DFT results

Q: What does r²SCAN give for orthorhombic intermetallic Ti$_{4}$Ru$_{3}$Cu (space group Pmmm)?
A: The plasma frequency is 3.85 eV, the rms Fermi velocity is 3.60 ×10⁵ m/s, the resistivity times mean free path is 13.3 ×10⁻¹⁶ Ω m², the lowest plasma frequency is 3.19 eV, the highest plasma frequency is 4.26 eV and the resistivity times mean free path along best axis is 11.5 ×10⁻¹⁶ Ω m².

Q: What does HSE06 give for orthorhombic Hg$_{5}$S$_{2}$Se$_{3}$ (space group Imm2)?
A: The theoretical band gap is 0.0 eV.

Task: estimate the r²SCAN result for orthorhombic intermetallic La$_{2}$PdCu$_{3}$ (space group Fmmm).
Answer: unscreened plasma energy of free electrons 4.28 eV, least unscreened plasma energy over polarisations 3.67 eV, lowest plasmon 11.23 eV, plasmonic quality −ε1/ε2 at 633 nm 0.57, sunlight absorbed by an opaque piece 38 % and daylight through a 10 nm film 39 %

Task: estimate the r²SCAN result for trigonal copper zinc fluoride CuZnF$_{6}$ (space group P-31c).
Answer: states at the Fermi level 0.26 per eV per atom

Task: estimate the r²SCAN+rVV10 result for rhombohedral intermetallic In$_{8}$SnBi$_{6}$ (space group R-3).
Answer: states at the Fermi level 0.43 per eV per atom

Q: What does HSE06 give for monoclinic Ge$_{2}$Sn$_{2}$SeTe$_{3}$ (space group C2/m)?
A: The theoretical band gap is 0.4 eV.

Task: estimate the r²SCAN with HSE06 band edges result for substitutional Cu on the Be site in orthorhombic Be$_{2}$PN$_{3}$ (space group Cmc2$_{1}$).
Answer: transition level above valence band (+2/+1) 0.12 eV, transition level below conduction band (+2/+1) 6.21 eV, transition level above valence band (+1/0) 1.21 eV, transition level below conduction band (+1/0) 5.12 eV, transition level above valence band (0/-1) 2.87 eV and transition level below conduction band (0/-1) 3.46 eV

Task: estimate the r²SCAN on a learned potential's paths result for Va$_\text{Ag}$ migration in cubic Ag$_{3}$PS$_{4}$ (space group P-43n) (ion charge: 1, path: the easiest that leads in all three directions).
Answer: migration barrier in all three directions 0.25 eV

Task: estimate the r²SCAN result for orthorhombic intermetallic Ti$_{3}$TaZn$_{2}$ (space group Pmmm).
Answer: plasma frequency 3.65 eV, rms Fermi velocity 3.41 ×10⁵ m/s, resistivity times mean free path 13.5 ×10⁻¹⁶ Ω m², lowest plasma frequency 2.07 eV, highest plasma frequency 4.47 eV and resistivity times mean free path along best axis 9.25 ×10⁻¹⁶ Ω m²

Task: estimate the r²SCAN result for orthorhombic lithium neptunium selenide Li$_{2}$NpSe$_{3}$ (space group Cmmm).
Answer: nearest neighbours (Li–Se) 2.64 Å and nearest neighbours (Np–Se) 2.81 Å

Q: What does r²SCAN give for rhombohedral intermetallic Sr$_{3}$Mg$_{2}$In$_{7}$ (space group R-3m)?
A: The bulk modulus is 41 GPa.

Task: estimate the r²SCAN result for orthorhombic calcium vanadium nitride Ca$_{2}$VN$_{3}$ (space group Cmc2$_{1}$).
Answer: quadrupole coupling size (V) 5.65 MHz and highest NQR line (V) 1.10 MHz

Q: What does r²SCAN give for LaNiAs2 (space group P4/nmm)?
A: The mean Bader charge (La) is 1.56 e, the mean Bader charge (Ni) is -0.02 e and the mean Bader charge (As) is -0.77 e.

Task: estimate the HSE06 result for CuAl3P2Se2 (space group P-4m2).
Answer: theoretical band gap 1.9 eV

Q: What does r²SCAN give for orthorhombic barium protactinium fluoride BaPa$_{2}$F$_{11}$ (space group Ibam)?
A: The electrons per atom (filled shells, F 2p) is 5.4 and the band centre from the Fermi level (filled shells, F 2p) is -6.12 eV.

Task: estimate the r²SCAN+U result for orthorhombic FeP$_{4}$O$_{12}$ (space group Pnma).
Answer: energy above hull 88 meV/atom and density 2.86 g/cm³

Q: What does r²SCAN give for trigonal tungsten aluminum silicide WAlSi (space group P3$_{2}$12)?
A: The formation energy is -0.3 eV/atom.

Q: What does HSE06 give for hexagonal calcium copper zinc arsenide Ca$_{2}$CuZn$_{2}$As$_{3}$ (space group P6$_{3}$/mmc)?
A: The theoretical band gap is 0.8 eV.

Q: What does r²SCAN give for tetragonal LaYO$_{2}$Te (space group I4mm)?
A: The energy above hull is 21 meV/atom, the cohesive energy is 6.46 eV/atom, the density is 6.18 g/cm³ and the formation energy with spin-orbit coupling is -3.255 eV/atom.

Task: estimate the r²SCAN result for a ScSi/AlGaSb$_{2}$(110) Schottky contact.
Answer: interface energy 0.66 J/m²

Q: What does PBEsol give for substitutional Ca on the Ho site in cubic intermetallic HoIn$_{3}$ (space group Pm-3m) (1 out of 8)?
A: The lattice constant a is 4.566 Å, the mean distance from the doped site to its 12 nearest neighbours is 3.239 Å and the change in volume per atom is 0.383 %.

Task: estimate the r²SCAN+rVV10 with HSE06 band edges result for a H interstitial defect in cubic magnesium zinc telluride Mg$_{3}$ZnTe$_{4}$ (space group P-43m).
Answer: transition level above valence band (+1/-1) 1.30 eV and transition level below conduction band (+1/-1) 1.52 eV

Q: What does r²SCAN give for rhombohedral CaGeF$_{6}$ (space group R-3)?
A: The elastic constant (C15) is 10.7 GPa.

Q: What does r²SCAN+rVV10 give for R-3m KDyS2(10-14) on Fd-3m ZnGa2O4(100)?
A: The shortest distance across is 2.13 Å and the interface dipole is -2.07 eV.